Computed values

r2SCAN+U gives Li3Fe2(PO4)3 [R-3] a constant-volume specific heat capacity at 298 K of 0.787 J g⁻¹ K⁻¹.
DFT (r2SCAN) gives wurtzite AlP a constant-volume specific heat capacity at 298 K of 0.705 J g⁻¹ K⁻¹.
r2SCAN+rVV10 gives ordered GeSe0.875S0.125 [P-1] a constant-volume specific heat capacity at 298 K of 0.327 J g⁻¹ K⁻¹.
DFT (r2SCAN) predicts that Pb3P4O13 [P-1] has a constant-volume specific heat capacity at 298 K of 0.354 J g⁻¹ K⁻¹.
DFT (r2SCAN) gives PbTaF7 [P2_1/m] a constant-volume specific heat capacity at 298 K of 0.361 J g⁻¹ K⁻¹.
DFT (r2SCAN) gives wollastonite (CaSiO3) [P-1] a constant-volume specific heat capacity at 298 K of 0.730 J g⁻¹ K⁻¹.
DFT (r2SCAN) predicts that Pr2TiO5 [Pnma] has a constant-volume specific heat capacity at 298 K of 0.385 J g⁻¹ K⁻¹.
r2SCAN+U predicts that Zn3Mn9O16 [P-4m2] has a constant-volume specific heat capacity at 298 K of 0.563 J g⁻¹ K⁻¹.
DFT (r2SCAN) predicts that Ba6Lu2W3O18 [R-3m] has a constant-volume specific heat capacity at 298 K of 0.292 J g⁻¹ K⁻¹.
r2SCAN+U predicts that Rb5LiNiSi2O8 [C2/c] has a constant-volume specific heat capacity at 298 K of 0.480 J g⁻¹ K⁻¹.
DFT (r2SCAN) gives CaYAgSe3 [P2_1/m] a constant-volume specific heat capacity at 298 K of 0.305 J g⁻¹ K⁻¹.
DFT (r2SCAN) predicts that RbBe2PH2 [Cmcm] has a constant-volume specific heat capacity at 298 K of 0.641 J g⁻¹ K⁻¹.